When rhombohedral Bi2FeO6Ti (R3, rhombohedral) is calculated with DFT (PBEsol), the net magnetization is 0.40 Bohr magnetons per atom.
We ran r2SCAN meta-GGA on tetragonal Br5Cs3Zn (I4/mcm, tetragonal) and found that its net magnetization is 0.00 Bohr magnetons per atom.
When triclinic Br8H2RbU (P-1, triclinic) is calculated with r2SCAN+rVV10, the net magnetization is 0.08 Bohr magnetons per atom.
We ran r2SCAN meta-GGA on stage-1 C6Eu and found that its net magnetization is 0.00 Bohr magnetons per atom.
When orthorhombic MnMo3 (Cmmm, orthorhombic) is calculated with r2SCAN meta-GGA, the net magnetization is 0.00 Bohr magnetons per atom.
When tetragonal GaNaTe2 (I-42d, tetragonal) is calculated with HSE06+D3, the net magnetization is 0.00 Bohr magnetons per atom.
We ran r2SCAN meta-GGA on rhombohedral Cs2O12PuU3 (R-3m, rhombohedral) and found that its net magnetization is 0.22 Bohr magnetons per atom.
When rhombohedral Ru3S2Sn2 (R-3m, rhombohedral) is calculated with r2SCAN meta-GGA, the net magnetization is 0.00 Bohr magnetons per atom.
When orthorhombic CuIrO4Zn (Imma, orthorhombic) is calculated with r2SCAN meta-GGA, the net magnetization is 0.00 Bohr magnetons per atom.
We ran r2SCAN+rVV10 on C40H28CuN2O6 (P-1) and found that its net magnetization is 0.01 Bohr magnetons per atom.
When Sc2Se (P-3m1) is calculated with r2SCAN meta-GGA, the net magnetization is 0.00 Bohr magnetons per atom.
We ran r2SCAN+rVV10 on monoclinic I2NpO8 (P2_1/c, monoclinic) and found that its net magnetization is 0.09 Bohr magnetons per atom.
When tetragonal F6PdTl2Zn (P4/mmm, tetragonal) is calculated with r2SCAN meta-GGA, the net magnetization is 0.00 Bohr magnetons per atom.
We ran r2SCAN meta-GGA on monoclinic Ca5O6Pd (C2/m, monoclinic) and found that its net magnetization is 0.00 Bohr magnetons per atom.
We ran HSE06+D3 on hexagonal hafnium dichloride (P6_3/mmc, hexagonal) and found that its net magnetization is 0.00 Bohr magnetons per atom.
We ran r2SCAN meta-GGA on tetragonal B2BeSi2 (I-42d, tetragonal) and found that its net magnetization is 0.00 Bohr magnetons per atom.
We ran DFT (PBEsol) on a (0 0 1)-oriented surface of tetragonal FeTi2 (I4/mmm, tetragonal) (thickness t = 9.4 Å) and found that its net magnetization is 0.03 Bohr magnetons per atom.
When Rb2HgNpBr6 (R-3) is calculated with r2SCAN+rVV10, the net magnetization is 0.00 Bohr magnetons per atom.
When Sr4Pd2Pt (R-3m) is calculated with r2SCAN meta-GGA, the net magnetization is 0.04 Bohr magnetons per atom.
We ran BEEF-vdW on tetragonal Co4Fe11MnNi2Pd2 (I4mm, tetragonal) (fixed MnFe11Pt4Pd2Ni2 cell) and found that its net magnetization is 2.08 Bohr magnetons per atom.
We ran r2SCAN meta-GGA on SrTiGeO5 (P21/c) and found that its net magnetization is 0.00 Bohr magnetons per atom.
When beta-gallium oxyhydroxide is calculated with r2SCAN meta-GGA, the net magnetization is 0.00 Bohr magnetons per atom.
We ran r2SCAN meta-GGA on tetragonal NaGdRe4O16·4H2O (P-4n2, tetragonal) and found that its net magnetization is 0.21 Bohr magnetons per atom.
When orthorhombic MnPt2Zr (Pmmm, orthorhombic) (+1% biaxial strain in (001), no Poisson relaxation) is calculated with DFT (PBEsol) (remark: not the ground state), the net magnetization is 0.00 Bohr magnetons per atom.